According to r²SCAN+rVV10, LaY2Te4 (Cmcm) has a mean Bader charge (La) of 1.68 e, a mean Bader charge (Y) of 1.78 e and a mean Bader charge (Te) of -1.31 e. At the r²SCAN+U level, Ca3Fe2Mo2O12 (P1) shows an electron density of states mass of 4.6 m_e, an effective density of conduction states at 300 K of 2.4e+20 per cm³, a distance to the next conduction band of its spin of 0.02 eV, a hole mass of 7.9 m_e, a hole density of states mass of 7.8 m_e and an effective density of valence states at 300 K of 5.5e+20 per cm³. According to r²SCAN, PtZn4 (I4/m) has a unscreened plasma energy of free electrons of 6.70 eV, a least unscreened plasma energy over polarisations of 6.47 eV, a lowest plasmon of 15.19 eV, a plasmonic quality −ε1/ε2 at 633 nm of 0.70, a sunlight absorbed by an opaque piece of 30 % and a daylight through a 10 nm film of 23 %. At the r²SCAN level, Sr2RuAuN (P4/mmm) shows a volume of 22 Å³/atom. According to r²SCAN, CaIr2Zn2B (P4/mmm) has a states at the Fermi level of 0.31 per eV per atom. At the HSE level, Sr2Te7O16 (P1) shows a theoretical least direct gap of 4.26 eV and a theoretical band gap with spin-orbit coupling of 4.01 eV. At the r²SCAN level, Ti6MoCo5 (Immm) shows an elastic constant (C44) of 79.3 GPa, an elastic constant (C55) of 95.8 GPa and an elastic constant (C66) of 80.7 GPa. At the r²SCAN level, a (100) slab of MnFeGe (Pmmn) (terminated by a half-occupied layer of MnFeGe over MnFeGe) shows a moment within spheres of topmost atoms (Mn) of 3.85 μB and a moment within spheres of topmost atoms (Fe) of 2.69 μB. According to r²SCAN, ordered In1.5Ga0.5O3 (Cmc21) has a switching barrier upper bound of 154 meV/atom, a polar well depth upper bound of 70.9 meV/atom, an ideal switching field upper bound of 222 MV/cm and a non-polar reference's energy above the crystal of 112 meV/atom. At the r²SCAN+U+rVV10 level, sinkankasite MnAl(HPO4)2(OH)·6H2O shows a theoretical least direct gap of 4.18 eV. According to HSE, the (10-10) surface of CuPd6AuSn4 (P-3m1) (3.9 Å film) has a density of states within about 0.2 eV of the Fermi level of 0.392 states/eV per atom. At the r²SCAN level, Mg2Ir4In2B (I4/mmm) shows a states at the Fermi level per eV per atom of its element (Ir 5d) of 0.31, a states at the Fermi level per eV per atom of its element (In 5s) of 0.058, a states at the Fermi level per eV per atom of its element (In 5p) of 0.16 and a states at the Fermi level per eV per atom of its element (B 2p) of 0.19. At the r²SCAN level, Y3InN (P63/mmc) shows a plasma frequency of 1.38 eV, a rms Fermi velocity of 2.43 ×10⁵ m/s, a resistivity times mean free path of 66.4 ×10⁻¹⁶ Ω m², a lowest plasma frequency of 1.26 eV, a highest plasma frequency of 1.59 eV and a resistivity times mean free path along best axis of 56.4 ×10⁻¹⁶ Ω m². At the a dielectric-dependent hybrid + SOC level, SrSn0.5Ti0.5O3/KTaO3 on GdScO3(001) shows a hole barrier from the first layer into the second of -0.115 eV, a theoretical first layer's gap of 5.21 eV and a theoretical second layer's gap of 3.80 eV. At the GW (G0W0 from PBE) level, Ba2NF (R-3m) (pressurized to 2 GPa) shows a theoretical smallest direct gap of 1.774 eV. At the r²SCAN level, In3Ga3Bi (R-3) shows a states at the Fermi level per eV per atom of its element (In 5s) of 0.13, a states at the Fermi level per eV per atom of its element (In 5p) of 0.26, a states at the Fermi level per eV per atom of its element (Ga 4s) of 0.10, a states at the Fermi level per eV per atom of its element (Ga 4p) of 0.30, a states at the Fermi level per eV per atom of its element (Bi 6s) of 0.041 and a states at the Fermi level per eV per atom of its element (Bi 6p) of 0.46. At the HSE level, Sr16MnCr7Sb8O48 (I4/m) shows a density of 6.07 g/cm³ and an energy above competing phases of 3 meV/atom. At the r²SCAN+U shifted to the HSE06 gap level, Ca2CoWO6 (C2/m) shows a refractive index at long wavelengths of 2.16, an electronic permittivity of 4.65, a refractive index at 589 nm of 2.24, a birefringence at long wavelengths of 0.011, a birefringence at 589 nm of 0.005 and a Abbe number of 19. At the r²SCAN with HSE06 band edges level, Si on As's site in LiAsF6 (R-3) (remark: further charges may be stable) shows a zero phonon line (electron capture at charge 0) of 4.23 eV, a relaxation energy (electron capture at charge 0) of 2.66 eV, a mean phonon energy (electron capture at charge 0) of 69 meV, a lower bound on the Huang Rhys factor (electron capture at charge 0) of 38.7, a classical barrier to nonradiative capture (electron capture at charge 0) of 0.23 eV and an emission peak if radiative (electron capture at charge 0) of 1.57 eV. As measured, SnS (orthorhombic, Pnma) has a hole mass of 0.2 m_e (single crystal, in the basal plane, infrared free-carrier reflection) and a hole mass of 0.95 m_e (density-of-states). At the r²SCAN+rVV10 level, tin monosulfide (SnS) (P3m1) shows a hole mass (in the ab plane) of 1.8 m_e and a hole mass (along c) of 0.20 m_e. According to r²SCAN, MgPd7Si2 (I4/mmm) has a states at the Fermi level of 0.24 per eV per atom. According to r²SCAN+U, copper(II) hexafluorotitanate (CuTiF6) (P-1) has a theoretical band gap of 2.9 eV. According to r²SCAN+rVV10, cesium tetrabromopalladate(II) (Cs2PdBr4) (P4/mmm) has an electrons per atom (filled shells, Cs 5p) of 6.0, a band centre from the valence band top (filled shells, Cs 5p) of -6.87 eV, an electrons per atom (filled shells, Pd 4d) of 8.9, a band centre from the valence band top (filled shells, Pd 4d) of -1.35 eV, an electrons per atom (filled shells, Br 4p) of 5.5 and a band centre from the valence band top (filled shells, Br 4p) of -1.68 eV. According to HSE, SrFe7Sc15InS32 (Cm) has a theoretical band gap of 1.7 eV. At the r²SCAN level, Sc3PtZn3Si2 (P-62m) shows a shear modulus of 56.6 GPa, a Young's modulus of 145 GPa, a Poisson ratio of 0.28, a density of 6.39 g/cm³, a hydrostatic bulk modulus of 111 GPa and a universal anisotropy index of 1.4. At the r²SCAN level, CeIr2Sn2 (P4/nmm) shows a sizes of spin moments (with spin-orbit coupling, Ce) of 0.96 μB. According to r²SCAN+rVV10, pyrite-type PdAs2(100) on a tetragonal Sr2Nb5O9(001) substrate has a work of separation of 1.43 J/m², a shortest distance across of 3.12 Å and a contact potential of 4.24 eV. At the LDA level, Pb on the Sb site (Pb_Sb) in Ca5Sb3 (P63/mcm) (1 out of 12) shows a substitution energy of 1.0 eV. According to r²SCAN, V5Cu4Si4 (I4/m) has a Neel temperature of 44 K, a mean field temperature of 70 K, a Curie Weiss temperature of 2.3 K and a magnon bandwidth of 123 meV. According to HSE06 + SOC, holes in BaB2O4 (R3c) (remark: The holes are so heavy that they may hop rather than move in bands, which the calculation assumes) has a Seebeck coefficient at 300 K (doping 1e+18 per cm³) of 720 μV/K, a Seebeck coefficient at 300 K (doping 1e+19 per cm³) of 521 μV/K, a Seebeck coefficient at 300 K (doping 1e+20 per cm³) of 323 μV/K and a Seebeck coefficient at 300 K (doping 1e+21 per cm³) of 127 μV/K. According to r²SCAN+rVV10, C12H20O2 (P21) has a mean Bader basin volume (C) of 8.9 Å³, a mean Bader basin volume (H) of 6.1 Å³ and a mean Bader basin volume (O) of 15.4 Å³. According to r²SCAN, SrZn11Al (C2/m) has a shear modulus of 54.3 GPa, a Young's modulus of 132 GPa, a Poisson ratio of 0.21, a density of 6.65 g/cm³, a hydrostatic bulk modulus of 76.2 GPa and a universal anisotropy index of 0.17.